Calculations on Zn2Ba2Sb2O in P6_3/mmc with HSE06 + spin-orbit coupling yield an undoped thermopower S at 600 K with relaxation time inversely proportional to the DOS of 534 μV K⁻¹ and an undoped thermopower S at 900 K with relaxation time inversely proportional to the DOS of 304 μV K⁻¹.

With r²SCAN, we obtain for Al3NiCa in P2_1/m a heat of formation of -0.45 eV per atom.

With r²SCAN+U, we obtain for NiAs2O6 in P-31m a nickel electric field gradient (Vzz) of -0.62 ×10²¹ V/m², an EFG asymmetry (Ni) of 0.00, a magnitude of the Ni quadrupole coupling constant of 2.41 MHz, a highest Ni NQR frequency of 1.21 MHz, an arsenic electric field gradient (Vzz) of 2.17 ×10²¹ V/m² and an EFG asymmetry (As) of 0.00.

Calculations on TiAl(101) (P4/mmm) on a CaZnF4(112) (I4_1/a) substrate with r²SCAN+rVV10 (remark: this method failed a lab check: work of separation) yield a work of separation of 1.31 J/m².

With r²SCAN+rVV10 with HSE06 band edges, we obtain for a PdTe2 contact to monolayer GaTe (remark: this method failed a lab check: a barrier's change between two contacts, against spectra) an electron barrier height of 1.071 eV and a hole barrier height of 1.051 eV.

Calculations on PdNi3Ge4 in Cc with MACE-MPA-0 (machine-learned potential) yield a bulk elastic modulus of 121 GPa.

With HSE, we obtain for NpTl8S6 in R-3 a computed monolayer band gap of 1.96 eV.

Calculations on AlCu2Ac in R-3m with r²SCAN yield an actinium electric field gradient (Vzz) of -29.2 ×10²¹ V/m², an EFG asymmetry (Ac) of 0.00, a copper electric field gradient (Vzz) of 6.51 ×10²¹ V/m², an EFG asymmetry (Cu) of 0.00, a magnitude of the Cu quadrupole coupling constant of 34.6 MHz and a highest Cu NQR frequency of 17.3 MHz.

With MACE-MPA-0+D3(BJ) (machine-learned potential), we obtain for Rb2ThAu2S4 in C2/m a lowest ω_opt(Γ) (< 0 if imaginary) of 34.75 cm^-1.

Calculations on CuLuCaSeS2 in Cmcm with r²SCAN yield an average partial charge on calcium by Bader partitioning of 1.54 e, an average partial charge on lutetium by Bader partitioning of 1.95 e, an average partial charge on copper by Bader partitioning of 0.32 e, an average partial charge on selenium by Bader partitioning of -1.21 e and an average partial charge on sulfur by Bader partitioning of -1.30 e.

Calculations on RuO2(100) (P4_2/mnm) on a LaRu2(110) (Fd-3m) substrate with r²SCAN+rVV10 yield a work of separation of 4.04 J/m², a smallest cross-interface atomic separation of 1.98 Å and a ΔΦ (RuO2 relative to LaRu2) of 3.06 eV.

With GGA-PBEsol, we obtain for Co4Pt5 in I4/mmm an electrical resistivity at 300 K of 7.6 μΩ-cm.

Calculations on PtSrSi2 in Cmcm with r²SCAN yield an elastic constant C44 of 58.4 GPa, an elastic constant C55 of 42.9 GPa and an elastic constant C66 of 55.3 GPa.

Calculations on In2ZnSe2S2 in C2 with r²SCAN and r²SCAN+rVV10 (remark: signs depend on the cell's orientation) yield a r12^ion of 1.20 pm/V, a r32^ion of -0.88 pm/V, a r61^ion of 0.21 pm/V, a r43^ion of -0.66 pm/V, a r41^ion of -0.24 pm/V and a r22^ion of -0.12 pm/V.

With r²SCAN, we obtain for Mn2Tb3C6 in P6_3/m a net magnetisation without the 4f contribution of 2.91 μB per formula unit, a magnetisation excluding the 4f contribution of 0.24 T and a percent spin polarization at the Fermi level excluding 4f moments of -1.

With r²SCAN, we obtain for ZrTi4Rh5 in P4/mmm (remark: elastically unstable) an elastic constant C11 of 184 GPa, an elastic constant C12 of 211 GPa, an elastic constant C13 of 170 GPa, an elastic constant C33 of 276 GPa, an elastic constant C44 of 55.6 GPa and an elastic constant C66 of 57.6 GPa.